First-principles data

With r²SCAN+rVV10 with dielectric-dependent hybrid r²SCAN band edges, we obtain for SiGe(110) grown on InGaP2(100) [zincblende (110)], fit 3 (remark: this method missed its lab check) a valence offset (film less substrate) of 0.63 eV and a conduction offset (film less substrate) of -0.25 eV.

Calculations on lithium peroxide (0001) grown on barium calcium tungstate (101) with r²SCAN+rVV10 with HSE06 band edges yield a valence offset (film less substrate) of 0.381 eV and a conduction offset (film less substrate) of 0.497 eV.

With r²SCAN+rVV10 with HSE06 band edges, we obtain for titanium dioxide (100) (P4_2/mnm) grown on lead zirconate (011) a valence offset (film less substrate) of -0.863 eV and a conduction offset (film less substrate) of -1.02 eV.

With r²SCAN+rVV10 with HSE06 band edges, we obtain for Fm-3m SrS(100) on Pnma ThS2(100) a valence offset (film less substrate) of 1.14 eV and a conduction offset (film less substrate) of 2.91 eV.